{"compound": "orthorhombic Ag3Y2Si", "space_group": "#69", "method": "DFT (r2SCAN)", "field gradient Vzz (Si) [×10²¹ V/m²]": 0.87, "field gradient's asymmetry (Si)": 0.38}
{"compound": "Ba3SiO", "space_group": "Pnma", "method": "r2SCAN+rVV10", "field gradient Vzz (Si) [×10²¹ V/m²]": 0.98, "field gradient's asymmetry (Si)": 0.96, "field gradient Vzz (O) [×10²¹ V/m²]": -0.196, "field gradient's asymmetry (O)": 0.99, "quadrupole coupling size (O) [MHz]": 0.121, "highest NQR line (O) [MHz]": 0.032}
{"compound": "hexagonal RuY3Sr", "space_group": "#194", "method": "DFT (r2SCAN)", "field gradient Vzz (Ru) [×10²¹ V/m²]": -9.97, "field gradient's asymmetry (Ru)": 0.00, "quadrupole coupling size (Ru) [MHz]": 111, "highest NQR line (Ru) [MHz]": 33.3}
{"compound": "tetragonal Pd2Hf2Sc", "space_group": "#127", "method": "DFT (r2SCAN)", "field gradient Vzz (Sc) [×10²¹ V/m²]": 3.99, "field gradient's asymmetry (Sc)": 0.00, "quadrupole coupling size (Sc) [MHz]": 21.2, "highest NQR line (Sc) [MHz]": 4.54, "field gradient Vzz (Hf) [×10²¹ V/m²]": 10.6, "field gradient's asymmetry (Hf)": 0.18}
{"compound": "trigonal ZnBa3Ge2O8", "space_group": "#164", "method": "DFT (r2SCAN)", "field gradient Vzz (Zn) [×10²¹ V/m²]": -1.10, "field gradient's asymmetry (Zn)": 0.00, "quadrupole coupling size (Zn) [MHz]": 3.24, "highest NQR line (Zn) [MHz]": 0.971, "field gradient Vzz (Ge) [×10²¹ V/m²]": -7.17, "field gradient's asymmetry (Ge)": 0.00}
{"compound": "monoclinic C14H20Br2O2", "space_group": "#14", "method": "r2SCAN+rVV10", "field gradient Vzz (O) [×10²¹ V/m²]": 17.2, "field gradient's asymmetry (O)": 0.73, "quadrupole coupling size (O) [MHz]": 10.6, "highest NQR line (O) [MHz]": 2.94, "field gradient Vzz (Br) [×10²¹ V/m²]": 76.5, "field gradient's asymmetry (Br)": 0.12}
{"compound": "hexagonal Zn3Au2NiHf3", "space_group": "#189", "method": "DFT (r2SCAN)", "field gradient Vzz (Ni) [×10²¹ V/m²]": 0.44, "field gradient's asymmetry (Ni)": 0.00}
{"compound": "monoclinic CuBa5", "space_group": "#8", "method": "DFT (r2SCAN)", "field gradient Vzz (Cu) [×10²¹ V/m²]": 3.18, "field gradient's asymmetry (Cu)": 0.23, "quadrupole coupling size (Cu) [MHz]": 16.9, "highest NQR line (Cu) [MHz]": 8.53}
{"compound": "hexagonal Fe3Mg2Ge", "space_group": "#194", "method": "DFT (r2SCAN)", "field gradient Vzz (Mg) [×10²¹ V/m²]": -1.14, "field gradient's asymmetry (Mg)": 0.00, "quadrupole coupling size (Mg) [MHz]": 5.47, "highest NQR line (Mg) [MHz]": 1.64, "field gradient Vzz (Fe) [×10²¹ V/m²]": -9.09, "field gradient's asymmetry (Fe)": 0.09}
{"compound": "tetragonal Au4Ag4Ge", "space_group": "#139", "method": "DFT (r2SCAN)", "field gradient Vzz (Ag) [×10²¹ V/m²]": 1.91, "field gradient's asymmetry (Ag)": 0.98, "field gradient Vzz (Ge) [×10²¹ V/m²]": -1.91, "field gradient's asymmetry (Ge)": 0.00, "quadrupole coupling size (Ge) [MHz]": 9.04, "highest NQR line (Ge) [MHz]": 1.51}
{"compound": "cubic Th3P4", "space_group": "#220", "method": "DFT (r2SCAN)", "field gradient Vzz (Th) [×10²¹ V/m²]": 3.03, "field gradient's asymmetry (Th)": 0.00, "quadrupole coupling size (Th) [MHz]": 228, "highest NQR line (Th) [MHz]": 68.3, "field gradient Vzz (P) [×10²¹ V/m²]": -0.40, "field gradient's asymmetry (P)": 0.00}
{"compound": "triclinic CaBaAs2O7", "space_group": "#2", "method": "DFT (r2SCAN)", "field gradient Vzz (Ba) [×10²¹ V/m²]": 11.8, "field gradient's asymmetry (Ba)": 0.84, "quadrupole coupling size (Ba) [MHz]": 67.1, "highest NQR line (Ba) [MHz]": 37.3, "field gradient Vzz (Ca) [×10²¹ V/m²]": 3.58, "field gradient's asymmetry (Ca)": 0.28}
{"compound": "tetragonal ZnWHf2", "space_group": "#123", "method": "DFT (r2SCAN)", "field gradient Vzz (Zn) [×10²¹ V/m²]": -1.31, "field gradient's asymmetry (Zn)": 0.00, "quadrupole coupling size (Zn) [MHz]": 3.87, "highest NQR line (Zn) [MHz]": 1.16}
{"compound": "tetragonal Al4Zn3PdLa2", "space_group": "#115", "method": "DFT (r2SCAN)", "field gradient Vzz (La) [×10²¹ V/m²]": 4.61, "field gradient's asymmetry (La)": 0.69, "quadrupole coupling size (La) [MHz]": 23.0, "highest NQR line (La) [MHz]": 4.67, "field gradient Vzz (Pd) [×10²¹ V/m²]": -3.24, "field gradient's asymmetry (Pd)": 0.00}
{"compound": "orthorhombic LiI·H2O", "space_group": "#51", "method": "r2SCAN+rVV10", "field gradient Vzz (I) [×10²¹ V/m²]": -7.06, "field gradient's asymmetry (I)": 0.17, "quadrupole coupling size (I) [MHz]": 118, "highest NQR line (I) [MHz]": 35.1}
{"compound": "tetragonal IrNiFe2", "space_group": "#139", "method": "DFT (r2SCAN)", "field gradient Vzz (Fe) [×10²¹ V/m²]": -0.97, "field gradient's asymmetry (Fe)": 0.00, "field gradient's asymmetry (Ni)": 0.00}
{"compound": "tetragonal AlFe5Zr4", "space_group": "#123", "method": "DFT (r2SCAN)", "field gradient Vzz (Al) [×10²¹ V/m²]": -0.34, "field gradient's asymmetry (Al)": 0.00, "quadrupole coupling size (Al) [MHz]": 1.22, "highest NQR line (Al) [MHz]": 0.366}
{"compound": "orthorhombic Rb3CsI4", "space_group": "#65", "method": "r2SCAN+rVV10", "field gradient Vzz (Cs) [×10²¹ V/m²]": 0.82, "field gradient's asymmetry (Cs)": 0.88, "quadrupole coupling size (Cs) [MHz]": 0.068, "highest NQR line (Cs) [MHz]": 0.013}
{"compound": "orthorhombic In2IrSm", "space_group": "#63", "method": "DFT (r2SCAN)", "field gradient Vzz (In) [×10²¹ V/m²]": 9.09, "field gradient's asymmetry (In)": 0.38, "quadrupole coupling size (In) [MHz]": 170, "highest NQR line (In) [MHz]": 28.0}
{"compound": "tetragonal Cu2ScY", "space_group": "#123", "method": "DFT (r2SCAN)", "field gradient Vzz (Y) [×10²¹ V/m²]": -4.09, "field gradient's asymmetry (Y)": 0.00, "field gradient Vzz (Sc) [×10²¹ V/m²]": 1.53, "field gradient's asymmetry (Sc)": 0.00, "quadrupole coupling size (Sc) [MHz]": 8.15, "highest NQR line (Sc) [MHz]": 1.75}
{"compound": "BaRh4As12", "space_group": "Im-3", "method": "DFT (r2SCAN)", "field gradient Vzz (Ba) [×10²¹ V/m²]": 0.00, "field gradient Vzz (Rh) [×10²¹ V/m²]": -1.66, "field gradient's asymmetry (Rh)": 0.00, "field gradient Vzz (As) [×10²¹ V/m²]": -11.7, "field gradient's asymmetry (As)": 0.47, "quadrupole coupling size (As) [MHz]": 87.6}
{"compound": "tetragonal Zn2AgSr5", "space_group": "#140", "method": "DFT (r2SCAN)", "field gradient Vzz (Ag) [×10²¹ V/m²]": -4.59, "field gradient's asymmetry (Ag)": 0.00, "field gradient Vzz (Zn) [×10²¹ V/m²]": 2.14, "field gradient's asymmetry (Zn)": 0.67, "quadrupole coupling size (Zn) [MHz]": 6.31, "highest NQR line (Zn) [MHz]": 1.76}
{"compound": "rhombohedral AgMg4", "space_group": "#166", "method": "DFT (r2SCAN)", "field gradient Vzz (Ag) [×10²¹ V/m²]": 0.93, "field gradient's asymmetry (Ag)": 0.00}
{"compound": "monoclinic Bi2AcTl3Te6", "space_group": "#12", "method": "r2SCAN+rVV10", "field gradient Vzz (Bi) [×10²¹ V/m²]": -5.27, "field gradient's asymmetry (Bi)": 0.45, "quadrupole coupling size (Bi) [MHz]": 53.8, "highest NQR line (Bi) [MHz]": 8.81, "field gradient Vzz (Ac) [×10²¹ V/m²]": 6.37, "field gradient's asymmetry (Ac)": 0.55}
{"compound": "tetragonal K2RbCsOI2", "space_group": "#107", "method": "r2SCAN+rVV10", "field gradient Vzz (Cs) [×10²¹ V/m²]": -11.2, "field gradient's asymmetry (Cs)": 0.00, "quadrupole coupling size (Cs) [MHz]": 0.927, "highest NQR line (Cs) [MHz]": 0.199, "field gradient Vzz (Rb) [×10²¹ V/m²]": -7.93, "field gradient's asymmetry (Rb)": 0.00}
{"compound": "orthorhombic Pd6ZrMg5", "space_group": "#71", "method": "DFT (r2SCAN)", "field gradient Vzz (Zr) [×10²¹ V/m²]": -1.95, "field gradient's asymmetry (Zr)": 0.32, "quadrupole coupling size (Zr) [MHz]": 8.29, "highest NQR line (Zr) [MHz]": 2.44}
{"compound": "monoclinic ZrF4", "space_group": "#14", "method": "DFT (r2SCAN)", "field gradient Vzz (Zr) [×10²¹ V/m²]": 2.49, "field gradient's asymmetry (Zr)": 0.94, "quadrupole coupling size (Zr) [MHz]": 10.6, "highest NQR line (Zr) [MHz]": 2.84}
{"compound": "triclinic C10H8CdClN3S", "space_group": "#2", "method": "r2SCAN+rVV10", "field gradient Vzz (Cd) [×10²¹ V/m²]": -5.88, "field gradient's asymmetry (Cd)": 0.84, "field gradient Vzz (S) [×10²¹ V/m²]": 21.2, "field gradient's asymmetry (S)": 0.21, "quadrupole coupling size (S) [MHz]": 35.5, "highest NQR line (S) [MHz]": 17.9}
{"compound": "monoclinic ScY2LaSb4", "space_group": "#10", "method": "r2SCAN+rVV10", "field gradient Vzz (La) [×10²¹ V/m²]": 0.77, "field gradient's asymmetry (La)": 0.83, "quadrupole coupling size (La) [MHz]": 3.83, "highest NQR line (La) [MHz]": 0.759, "field gradient Vzz (Sc) [×10²¹ V/m²]": -0.24, "field gradient's asymmetry (Sc)": 0.37}
{"compound": "CuP4Se4I", "space_group": "Cmce", "method": "r2SCAN+rVV10", "field gradient Vzz (Cu) [×10²¹ V/m²]": -1.87, "field gradient's asymmetry (Cu)": 0.29, "quadrupole coupling size (Cu) [MHz]": 9.92, "highest NQR line (Cu) [MHz]": 5.03, "field gradient Vzz (I) [×10²¹ V/m²]": -30.7, "field gradient's asymmetry (I)": 0.89}
{"compound": "orthorhombic AlInSr3Si2", "space_group": "#44", "method": "DFT (r2SCAN)", "field gradient Vzz (In) [×10²¹ V/m²]": -6.14, "field gradient's asymmetry (In)": 0.76, "quadrupole coupling size (In) [MHz]": 115, "highest NQR line (In) [MHz]": 18.2, "field gradient Vzz (Al) [×10²¹ V/m²]": 0.76, "field gradient's asymmetry (Al)": 0.03}
{"compound": "Ba4Bi3NiO12", "space_group": "Im-3m", "method": "r2SCAN+U", "field gradient Vzz (Ba) [×10²¹ V/m²]": -5.17, "field gradient's asymmetry (Ba)": 0.00, "quadrupole coupling size (Ba) [MHz]": 29.5, "highest NQR line (Ba) [MHz]": 14.7, "field gradient Vzz (Bi) [×10²¹ V/m²]": -23.0, "field gradient's asymmetry (Bi)": 0.00}